DFT results

formula, symmetry, theory, result
AuCuCoSn, Pmmm, HSE06, volume of the conventional unit cell (4 atoms) 59.22 Å³
GaCaN, "P4/nmm, no. 129", r2SCAN, volume of the conventional unit cell 95.22 Å³; number of formula units Z 2
Ti₅Ge₃, "P6₃/mcm, no. 193", r2SCAN, volume of the conventional unit cell (16 atoms) 256.3 Å³; volume per atom 16.02 Å³
WSi3C4, P3m1, LDA, volume of the conventional unit cell 86.50 Å³; number of formula units Z 1; volume per atom 10.81 Å³